[DFT (LDA)] Fe2Pt8CoNi5 (I-42m) (remark: another spin order may be lower): total spin moment = 12.61 μB per formula unit
[r2SCAN+rVV10] lithium metavanadate (R3, No. 146): total spin moment = 0.00 μB per formula unit
[DFT (r2SCAN)] NaClO₂ (C2/c, No. 15): total spin moment = 0.00 μB per formula unit
[r2SCAN+rVV10] wurtzite gallium arsenide: total spin moment = 0.00 μB per formula unit